DFT results

| Formula | Symmetry | Case | Method | Remark | Result |
|---|---|---|---|---|---|
| Mg₂SrSb₂O₈ | R3̄, no. 148 | +0.75% biaxial strain in the (0001) plane | PET-MAD-S 1.6 (machine-learned potential) | - | atomic volume 13.4 Å³ per atom |
| titanium dinitride | Pnnm, no. 58 | - | DFT-r2SCAN | - | calculated density 4.372 g/cm^3; average distance from each atom to its closest neighbor 1.639 Å; a-axis lattice constant 3.886 Å; b lattice parameter 4.875 Å; unit-cell parameter c 3.043 Å; average Ti-site bond length (6 nearest neighbors) 2.094 Å |
| InPt₆Ba₂Ge | C2/m, no. 12 | - | DFT-r2SCAN | - | density of electronic states at ε_F 0.33 per eV per atom |
| TiTaC2 | P4/mmm | at 600 K | DFT-r2SCAN | - | median phonon mean free path for heat conduction 46 nm; median group velocity v_g of the heat carriers 3.3 km/s; κ-weighted median phonon relaxation time 13 ps |
| RuBiSe | P2₁/c, no. 14 | chlorine substitutional on selenium (Cl_Se) | r2SCAN with HSE06 band edges | further charges may be stable | (+1/0) CTL above the VBM 0.94 eV; (+1/0) CTL below the CBM 0.01 eV |
| Au₃Sb₂ | R3̄m, no. 166 | gallium substitutional on antimony (Ga_Sb), 1 in 14 | OFR2 | - | density of electronic states g(E) within roughly 0.4 eV on either side of the Fermi level 0.441 states/eV per atom |
| Nb3MnFe8 | R3m | - | DFT-r2SCAN | - | m(Mn) 3.68 μB |
| MnRh4In3 | P4/mmm | - | r2SCAN+DMFT at 600 K with a fixed double counting, paramagnetic | - | theoretical paramagnetic-phase band gap from dynamical mean-field theory 0.0 eV; DMFT local moment μ_loc (instantaneous) 4.208 μB; DMFT persistent local moment 4.12 μB |
| NaMo3Se3 | P63/m | start: HSE06 | GW (G₀W₀@HSE06) | - | theoretical VBM–CBM gap 0.40 eV |
| RbH₃N₄O₁₂ | R3, no. 146 | - | r2SCAN+rVV10 | - | atomic volume 12.9 Å³ per atom |
| SnGa₅Ca₂ | Cmcm, no. 63 | - | DFT-r2SCAN | - | V_zz at the Sn nucleus -11.8 ×10²¹ V/m²; η_Q(Sn) 0.07 |
| MnNbOF₅·4H₂O | P2₁, no. 4 | (001) surface | r2SCAN+U+rVV10 | - | γ_surf 0.41 J/m² |